DFT results

formula, symmetry, system, theory, density of states N(E) averaged over approximately EF ± 0.2 eV [states/eV per atom]
γ'-MoC, "P6_3/mmc, No. 194", lattice parameters set to MoN values, DFT-PBEsol, 0.326
Ca2CuB, "R3m, No. 160", -, HISS+SOC, 0.513